{"formula": "Ga2SiF6", "sg": "Fm-3m", "xc": "r2SCAN+rVV10", "dn_avg/dP [10⁻³ per GPa]": 20.71, "highest photoelastic stress coefficient [per TPa]": 14.74, "max. AOFM for longitudinal acoustic waves [10⁻¹⁵ s³/kg]": 17.83, "max. Brillouin FOM (n⁷p²/ρv) [10⁻⁹ m² s/kg]": 204}
{"formula": "PbO", "sg": "P21/c", "xc": "r2SCAN+rVV10", "dn_avg/dP [10⁻³ per GPa]": 62.54, "highest photoelastic stress coefficient [per TPa]": 28.5, "max. AOFM for longitudinal acoustic waves [10⁻¹⁵ s³/kg]": 243.16, "max. Brillouin FOM (n⁷p²/ρv) [10⁻⁹ m² s/kg]": 1585.5}
{"formula": "NaInTe2", "sg": "I-42d", "xc": "r2SCAN", "dn_avg/dP [10⁻³ per GPa]": 15.62, "highest photoelastic stress coefficient [per TPa]": 190.13, "max. AOFM for longitudinal acoustic waves [10⁻¹⁵ s³/kg]": 35.21, "max. Brillouin FOM (n⁷p²/ρv) [10⁻⁹ m² s/kg]": 386.4}
{"formula": "RbAlSiTe4", "sg": "P4/nbm", "xc": "r2SCAN+rVV10", "dn_avg/dP [10⁻³ per GPa]": 115.18, "highest photoelastic stress coefficient [per TPa]": 117.73, "max. AOFM for longitudinal acoustic waves [10⁻¹⁵ s³/kg]": 428.51, "max. Brillouin FOM (n⁷p²/ρv) [10⁻⁹ m² s/kg]": 3529}